θ-MnN by HSE06 -> unit cell volume (Z = 2) 37.65 Å³
Mg4Au3Ga in P4/mmm by r2SCAN -> unit cell volume (8 atoms) 142.0 Å³
tetragonal ScNiAlN in P4/nmm by r2SCAN -> unit cell volume 102.5 Å³, number of atoms in the cell 8
trigonal GaInAlN₃ in P3m1 by PBE -> unit cell volume 62.23 Å³, number of atoms in the cell 6, volume per atom 10.37 Å³
Na3GdF6 in R-3 by r²SCAN+rVV10 -> unit cell volume (hexagonal axes, 60 atoms) 910.2 Å³
orthorhombic SbSeI in Pnma by r²SCAN+D4 -> unit cell volume 390.0 Å³, number of atoms in the cell 12
monoclinic Ba₄RhAsBr₂ in P2/m by r2SCAN -> unit cell volume 296.5 Å³, number of formula units Z 1, volume per atom 37.06 Å³
hexagonal In₂GaAlO₆ in P-6m2 by PBEsol -> unit cell volume 112.6 Å³, number of formula units Z 1
trigonal Ag₂ScIrO₄ in P-31m by HSE06 -> unit cell volume (24 atoms) 319.9 Å³
Co2Pd2Be in I4/mmm by r2SCAN -> unit cell volume 118.5 Å³, number of atoms in the cell 10
LiAlTe2 in Pna21 by r²SCAN+rVV10 -> unit cell volume 476.3 Å³, number of formula units Z 4, volume per atom 29.77 Å³
cubic CsKPtF₆ in F-43m by PBE -> unit cell volume 734.7 Å³, number of formula units Z 4
monoclinic CuHfVO₅ in P2₁/c by r2SCAN -> unit cell volume (Z = 4) 420.2 Å³
rhombohedral Ge₂Te₃ in R-3m by r²SCAN+rVV10 -> unit cell volume (hexagonal axes, 15 atoms) 413.6 Å³, volume per atom 27.57 Å³
Sc2AlIn3N6 in P2/m by PET-OMat-S (machine-learned potential) -> unit cell volume 141.7 Å³, number of atoms in the cell 12, volume per atom 11.80 Å³
tetragonal ReMn₂Ir₃ in P4/mmm by r2SCAN -> unit cell volume (6 atoms) 84.00 Å³